DFT results

Q: What does PET-OMAD-S (machine-learned potential) give for a (1 1 0) slab of tetragonal AgCa5 in P4/mmm (10.6 Å thin film)?
A: The specific surface energy is 0.5 J/m².

Q: What does DFT-r2SCAN give for monoclinic Zr6C3O2 in C2/m?
A: The shear modulus is 117 GPa and the E-modulus is 292 GPa.

Q: What does OFR2 give for tetragonal Sn4CuNi in P4/mmm?
A: The density of states within about 0.4 eV of the Fermi energy is 0.413 states/eV per atom.

Task: estimate the r²SCAN+rVV10 shifted to the HSE06 gap result for monoclinic C12H15NO8S in P21.
Answer: zero-frequency electronic refractive index 1.58, ion-clamped dielectric constant 2.50, refractive index at 589 nm 1.59, zero-frequency electronic birefringence Δn(0) 0.066, refractive-index anisotropy at 589 nm 0.071 and V_d 68

Task: estimate the r²SCAN+rVV10 result for orthorhombic TaTl2RbTe4 in I222.
Answer: density of states at the Fermi level with spin-orbit coupling 0.05 per eV per atom

Q: What does DFT-HSE06 give for In4GeS4 in Pa-3?
A: The calculated bandgap energy is 2.0 eV.

Q: What does DFT-r2SCAN give for Ruddlesden–Popper Ti2Nd2O5S2?
A: The highest phonon frequency ω_max is 1027 cm-1, the highest longitudinal-optic mode frequency at the Brillouin zone centre is 1027 cm-1, the arithmetic mean of the phonon frequencies is 304 cm-1, the Θ_D from the first moment of the phonon DOS is 583 K, the largest phonon band gap is 93 cm-1 and the ZPVE is 56.5 meV/atom.

Task: estimate the r²SCAN+U result for cubic Fe2Cu3CaSb2O12 in Pn-3.
Answer: magnitude of the Cu spin magnetic moment with spin-orbit coupling 0.64 μ_B, magnitude of the Fe spin magnetic moment with spin-orbit coupling 4.01 μ_B and total spin magnetic moment with spin-orbit coupling 7.00 μB per formula unit

Q: What does DFT-r2SCAN give for UFe2Zn20 in Fd-3m?
A: The net spin moment is 0.1 μB per atom.

Q: What does r²SCAN+rVV10 give for cubic Bi2Au in Fm-3m?
A: The Re(ε) at 633 nm is -3.1 and the Im(ε) at 633 nm is 45.

Q: What does r²SCAN+rVV10 give for monoclinic bismuth antimonide in C2/m?
A: The bulk modulus B_0 is 27 GPa.

Task: estimate the r²SCAN+rVV10 shifted to the HSE06 gap result for C16H12F4N2 in P21/c.
Answer: direct absorption onset at α = 1 μm⁻¹ 4.24 eV, calculated E_onset − E_g 0.01 eV, direct absorption onset at α = 10 μm⁻¹ 4.24 eV, direct-transition absorption coefficient α(589 nm) 0.00 per μm and limiting efficiency of a 0.5-micrometre-thick solar cell based on the direct absorption spectrum 0.0 %

Q: What does DFT-r2SCAN give for tetragonal silver arsenide in I4/mmm?
A: The formation enthalpy is 0.1 eV per atom.

Q: What does DFT-r2SCAN give for tetragonal Bi2HoO4I in P4/mmm (calculated at 300 K)?
A: The median mean free path of heat carriers is 18 nm, the median phonon group velocity (heat-carrying modes) is 1.9 km/s and the median phonon scattering time for heat-carrying modes is 11 ps.

Q: What does DFT-HSE06 give for a (11-20) slab of trigonal ordered Mg0.5Hg0.5S in P3m1 (MgHgS2-terminated, with MgHgS2 beneath, from the bulk band edges)?
A: The surface ionization potential (IP) is 6.3 eV.

Q: What does OFR2 give for tetragonal SnNbHf in I4mm?
A: The volume is 20 Å³/atom.

Q: What does DFT-r2SCAN give for cubic potassium magnesium chloride?
A: The energy above the convex hull is 21 meV/atom, the cohesive energy is 3.49 eV per atom and the density ρ is 2.30 g/cm^3.
Experiment gives KMgCl3 (phase not stated) a density of 2.2 g/cm³.

Task: estimate the MACE-MPA-0 (machine-learned potential) result for Ta2HfMoP4 in Pmm2.
Answer: formation enthalpy -0.9 eV per atom

Task: estimate the r²SCAN+rVV10 result for a (0 0 1) slab of monoclinic NdTl3Se3 in P21/m.
Answer: specific surface energy 0.2 J/m²

Q: What does r²SCAN shifted to the HSE06 gap give for cubic GaRbFr2F6 in Fm-3m?
A: The direct absorption onset at α = 10 μm⁻¹ is 8.99 eV, the direct-transition absorption coefficient α(589 nm) is 0.00 per μm and the limiting efficiency of a 0.5-micrometre-thick solar cell based on the direct absorption spectrum is 0.0 %.

Q: What does DFT-r2SCAN give for ZrNi2Zn in Fm-3m?
A: The absorption cross section per unit volume of a small sphere in water from 400 to 700 nm is 15 μm²/μm³ and the absorption cross section per unit volume of a small sphere in water from 700 to 1350 nm is 9.0 μm²/μm³.

Q: What does DFT-r2SCAN give for a two-dimensional crystal of tetragonal LiO2Cl in P42/ncm (number of layers: 1)?
A: The calculated E_g (direct) is 4.075 eV.

Task: estimate the DFT-HSE06 result for trigonal PtBaAsO6 in P312.
Answer: ion-clamped dielectric constant 4.93, refraction index 2.22, birefringence magnitude 0.555, reflectance R (hν < E_g) 0.143 and clamped-ion polarisability 17.7 Å³ per formula unit

Q: What does r²SCAN+rVV10 give for γ′-Cu3Al(100) with a cubic LaB6(111) overlayer?
A: The work of separation (WoS) is 1.89 J/m², the minimum atom–atom distance between film and substrate is 2.07 Å and the contact potential V_c is -1.11 eV.

Task: estimate the DFT-r2SCAN result for InRuSbO6 in P42nm.
Answer: energy above the convex hull 45 meV/atom, cohesive energy 4.64 eV per atom, density ρ 6.84 g/cm^3 and energy of formation including the spin-orbit interaction -1.497 eV per atom

Task: estimate the DFT-HSE06 result for monoclinic NbNdCa2O6 in P21 (remark: 4f levels left out).
Answer: calculated bandgap energy 5.4 eV

Q: What does DFT-r2SCAN give for tetragonal Al8Fe4Gd in I4/mmm?
A: The shear modulus is 89 GPa and the E-modulus is 214 GPa.

Q: What does r²SCAN+rVV10 give for C2H7CeO8S in P-1?
A: The formation enthalpy is -1.4 eV per atom.

Q: What does DFT-HSE06 give for hexagonal MnBaS3 in P63/mmc?
A: The calculated bandgap energy is 0.6 eV.

Task: estimate the r²SCAN+rVV10 result for tetragonal CuGaSe2(101) with a tetragonal ZnGeP2(101) overlayer, coincidence cell 2 (remark: this method missed its lab check).
Answer: conduction band offset (ZnGeP2 relative to CuGaSe2) 0.66 eV

Task: estimate the DFT-HSE06 result for tetragonal YPS in P4/nmm.
Answer: calculated bandgap energy 0.0 eV

Task: estimate the DFT-r2SCAN result for tetragonal Al2Pt5Y in I4/mmm.
Answer: resistivity–mean free path product along the worst axis 23.9 ×10⁻¹⁶ Ω m²